Calculated properties

Q: What does r2SCAN with HSE06 band edges give for erbium at the tin position in trigonal Ti2SnO6 in P-31m, no. 162 (in the growth limit that most favours this defect) (remark: further charges may be stable)?
A: The formation energy with Fermi level in mid gap is 0.45 eV.

Task: estimate the DFT-LDA result for the (101) surface of YGeS in P4/nmm (13.7 Å film) (remark: doubtful: it includes the strain energy of another functional's geometry).
Answer: surface energy 1.04 J/m2

Q: What does r2SCAN meta-GGA give for SrCr6S8 in R-3?
A: The volume is 18.9 Å³/atom.

Task: estimate the r2SCAN+D3(BJ) result for NaGaSSe in P3m1, trigonal.
Answer: formation energy -0.20 eV/atom

Q: What does r2SCAN with spin–orbit coupling give for Ga4BiAs3 in Amm2, orthorhombic (remark: The undoped crystal's own electrons and holes change the coefficient by 10 μV/K or more up to 10¹⁹ per cm³ at 300 K, up to 10²⁰ at 600 K and up to 10²⁰ at 900 K, and the second set's often at heavier doping and lower temperature too. Those values, of which some even have their sign reversed, hang on the overlap, and on giving electrons and holes the same relaxation time. r2SCAN can close a real gap. HSE06 gives these bands a gap of 0.04 eV)?
A: The undoped conductivity over relaxation time (a, 300 K) is 3.2 ×10¹⁸ per Ω m s, the undoped conductivity over relaxation time (a, 600 K) is 6.8 ×10¹⁸ per Ω m s, the undoped conductivity over relaxation time (a, 900 K) is 12 ×10¹⁸ per Ω m s, the undoped conductivity over relaxation time (b, 300 K) is 1.5 ×10¹⁸ per Ω m s, the undoped conductivity over relaxation time (b, 600 K) is 3.4 ×10¹⁸ per Ω m s and the undoped conductivity over relaxation time (b, 900 K) is 5.9 ×10¹⁸ per Ω m s.

Task: estimate the r2SCAN+rVV10 result for K2Mn3Se4 in Ibam, orthorhombic.
Answer: mean Bader basin volume (K) 21.8 Å³, mean Bader basin volume (Mn) 14.3 Å³ and mean Bader basin volume (Se) 36.3 Å³

Q: What does r2SCAN+rVV10 give for ordered FeTe0.75Se0.25 in C2, monoclinic?
A: The energy above hull is 6 meV/atom, the cohesive energy is 3.91 eV/atom, the density is 5.87 g/cm³ and the formation energy with spin-orbit coupling is -0.163 eV/atom.

Q: What does r2SCAN meta-GGA give for Zr2Ta4Zn3C3 in C2/c?
A: The electrons per atom (filled shells, C 2p) is 3.3 and the band centre from the Fermi level (filled shells, C 2p) is -4.49 eV.

Q: What does r2SCAN meta-GGA give for Sc3RhAl3Sn2 in P-62m, hexagonal?
A: The density of states within about 0.2 eV of the Fermi level is 0.316 states/eV per atom.

Task: estimate the r2SCAN meta-GGA result for Au3Al in R-3m, rhombohedral.
Answer: density of states within about 0.2 eV of the Fermi level 0.252 states/eV per atom, Drude plasma energy (mean over directions) 5.788 eV, Drude plasma energy (in the basal plane) 5.977 eV, Drude plasma energy (along c) 5.391 eV, resistivity times mean free path, ρλ (mean over directions) 14.96 10⁻¹⁶ Ω m² and resistivity times mean free path, ρλ (in the basal plane) 13.36 10⁻¹⁶ Ω m²

Q: What does HSE06 hybrid DFT give for FrPdTe in C2/m, monoclinic?
A: The calculated band gap is 0.00 eV.

Task: estimate the HSE06 hybrid DFT result for KNaBa2Br6 in R3, rhombohedral (under biaxial strain of +1.5% in the (0001) plane).
Answer: calculated smallest direct gap 5.588 eV

Task: estimate the r2SCAN with HSE06 band edges result for S incorporated on the P sublattice (S_P) in AlSiP in P3m1, trigonal (Wyckoff site 1b, x = 1/3, y = 2/3, z = 0.09).
Answer: transition level above valence band (+1/0) 1.61 eV and transition level below conduction band (+1/0) 0.04 eV

Q: What does r2SCAN+rVV10 give for pyrite-type PdAs2(110)/tetragonal AgAlS2(101) (remark: this method failed a lab check: work of separation)?
A: The work of separation is 0.92 J/m².

Task: estimate the r2SCAN meta-GGA result for CrPd8 in I4/mmm, tetragonal (AFM stacking of FM (101) layers).
Answer: density of states within about 0.4 eV of the Fermi level 1.274 states/eV per atom and largest spin moment on one atom 3.224 μB

Task: estimate the r2SCAN meta-GGA result for PKU-5 (Al4B6O15) (at 300 K).
Answer: median free path (heat carriers) 78 nm, median speed (heat carriers) 4.8 km/s and median lifetime (heat carriers) 14 ps

Q: What does r2SCAN meta-GGA give for Sr2CaAg2 in P4/mbm, tetragonal?
A: The mean Bader basin volume (Sr) is 23.8 Å³, the mean Bader basin volume (Ca) is 29.0 Å³ and the mean Bader basin volume (Ag) is 43.8 Å³.

Q: What does r2SCAN meta-GGA give for ZnSiP in C2/m (at 600 K)?
A: The lattice thermal conductivity within one 100 nm grain (a) is 6.3 W/(m K), the lattice thermal conductivity within one 100 nm grain (b) is 7.1 W/(m K) and the lattice thermal conductivity within one 100 nm grain (c) is 1.5 W/(m K).

Q: What does r2SCAN meta-GGA give for ScCo2Al in P4/mmm?
A: The field gradient Vzz (Sc) is 1.91 ×10²¹ V/m², the field gradient's asymmetry (Sc) is 0.00, the quadrupole coupling size (Sc) is 10.2 MHz, the highest NQR line (Sc) is 2.18 MHz, the field gradient Vzz (Co) is -2.17 ×10²¹ V/m² and the field gradient's asymmetry (Co) is 0.85.

Task: estimate the r2SCAN meta-GGA result for K3Sr2BiO6 in C2/m, monoclinic.
Answer: electron mass (at 4° from a) 0.55 m_e, electron mass (along b) 0.58 m_e and electron mass (at 4° from the normal to the ab plane) 0.62 m_e

Q: What does r2SCAN+U give for Mg3Co9Si16O39(CN)F9 in P1, triclinic?
A: The bulk modulus is 35 GPa.

Q: What does r2SCAN+rVV10 give for the (101) surface plane of Nb4CoAs in P4/mcc, tetragonal (5.9 Å thin film)?
A: The surface energy is 2.45 J/m2.

Task: estimate the HSE06 hybrid DFT result for NaAg2IrBr8 in P-1, triclinic.
Answer: sizes of the largest moments within atomic spheres (Ag) 0.28 μB and sizes of the largest moments within atomic spheres (Br) 0.17 μB

Task: estimate the HSE06 hybrid DFT result for CrAlF6 in P4/mmm, tetragonal (↑↑↓).
Answer: calculated band gap 5.09 eV